{"formula": "TiTaN", "sg": "P4/mmm", "xc": "r2SCAN", "plasma frequency [eV]": 4.14, "rms Fermi velocity [×10⁵ m/s]": 5.08, "resistivity times mean free path [×10⁻¹⁶ Ω m²]": 15.4, "lowest plasma frequency [eV]": 3.75, "highest plasma frequency [eV]": 4.33, "resistivity times mean free path along best axis [×10⁻¹⁶ Ω m²]": 14.9}
{"formula": "BaPtSn3", "sg": "I4mm", "xc": "r2SCAN", "plasma frequency [eV]": 4.11, "rms Fermi velocity [×10⁵ m/s]": 7.23, "resistivity times mean free path [×10⁻¹⁶ Ω m²]": 22.5, "lowest plasma frequency [eV]": 3.71, "highest plasma frequency [eV]": 4.29, "resistivity times mean free path along best axis [×10⁻¹⁶ Ω m²]": 21.3}